Simulation summary

Cs2MnF4 (I4/mmm) was studied in PBEsol+U (remark: other calculations of this phase find no net moment), where its net magnetic moment equals 5.00 μB per formula unit.
Within r²SCAN, O23Si12 (P2, monoclinic) is found to have a net magnetic moment of 0.00 μB per formula unit.
F5LiPd2 (P21/m, monoclinic) was studied in r²SCAN, where its net magnetic moment equals 0.00 μB per formula unit.
Within r2SCAN+rVV10, Ag2PuRb2S4 (C2/m, monoclinic) is found to have a net magnetic moment of 0.00 μB per formula unit.
Within GGA-PBEsol, Co2Ni3Pd3 (P2/m, monoclinic) (remark: another spin order may be lower) is found to have a net magnetic moment of 6.60 μB per formula unit.
Within r2SCAN+U+rVV10, vanadium(III) bromide (P-1, triclinic) is found to have a net magnetic moment of 2.0 μB per formula unit.
N2SbTh2 (I4/mmm, tetragonal) was studied in r2SCAN+rVV10, where its net magnetic moment equals 0.00 μB per formula unit.
Within GGA-PBEsol, FeAuF6 (R-3) is found to have a net magnetic moment of 3.00 μB per formula unit.
Within HSEsol, Pb31PdSe32 (C2/m) is found to have a net magnetic moment of 0.00 μB per formula unit.
CdSb2Yb2 (Cmc21, orthorhombic) was studied in r2SCAN+rVV10, where its net magnetic moment equals 0.00 μB per formula unit.
B2K2S5 (Pbcn, orthorhombic) was studied in HSE, where its net magnetic moment equals 0.00 μB per formula unit.
O5RuTa (P2/m, monoclinic) was studied in r2SCAN+rVV10, where its net magnetic moment equals 0.00 μB per formula unit.
Within r²SCAN, P6Rh7Zn4 (Im-3m, cubic) is found to have a net magnetic moment of 0.00 μB per formula unit.
Ba3C3N3Rh (P63/m, hexagonal) was studied in r²SCAN, where its net magnetic moment equals 0.00 μB per formula unit.
Within r²SCAN, Sr2ScTaO6 (Fm-3m) is found to have a net magnetic moment of 0.00 μB per formula unit.
Within r2SCAN+rVV10, CDy3Sn (Pm-3m, cubic) (remark: 4f moments left out) is found to have a net magnetic moment of 0.00 μB per formula unit.
Within r²SCAN, AlAs7F48In8 (R-3, rhombohedral) is found to have a net magnetic moment of 0.00 μB per formula unit.
Ba2LuMn4O8 (Cmmm, orthorhombic) was studied in r²SCAN (remark: another spin order may be lower), where its net magnetic moment equals 17.84 μB per formula unit.
MoW (Cmmm, orthorhombic) was studied in r²SCAN, where its net magnetic moment equals 0.00 μB per formula unit.
Within r²SCAN, FePt5Ga2 (Cmmm) is found to have a net magnetic moment of 0.00 μB per formula unit.
Within BLYP, CN2Ti2V (Cm, monoclinic) is found to have a net magnetic moment of 0.01 μB per formula unit.
Within WC, CoNNi2Pd (P4/mmm, tetragonal) (remark: not the ground state) is found to have a net magnetic moment of 0.00 μB per formula unit.
CoPt5Zn4 (P4/mmm, tetragonal) was studied in HSE, where its net magnetic moment equals 2.80 μB per formula unit.
Cu2ZnGeO4 (P2/m) was studied in r²SCAN, where its net magnetic moment equals 0.00 μB per formula unit.
Within r2SCAN+rVV10, Ba5BrO15Re3 (P63cm, hexagonal) is found to have a net magnetic moment of 0.00 μB per formula unit.
Within RPBE, Br4CoNi (P2/m, monoclinic) (remark: another spin order may be lower) is found to have a net magnetic moment of 5.00 μB per formula unit.
Within GGA-PBEsol, Co3Ge4NiZr4 (I-42m, tetragonal) (remark: another spin order may be lower) is found to have a net magnetic moment of 0.60 μB per formula unit.
InMoO3 (P-1, triclinic) was studied in r2SCAN+U, where its net magnetic moment equals 0.00 μB per formula unit.
Within r2SCAN+U, F7OV3 (C2221, orthorhombic) is found to have a net magnetic moment of 6.00 μB per formula unit.
Within r2SCAN+rVV10, AlRbTe2 (I4/mcm, tetragonal) is found to have a net magnetic moment of 0.00 μB per formula unit.
Within r2SCAN+rVV10, Cu2Mo2Te5 (P-3) is found to have a net magnetic moment of 0.00 μB per formula unit.
As2Cl2CrNb (P2/m, monoclinic) was studied in GGA-PBEsol, where its net magnetic moment equals 0.00 μB per formula unit.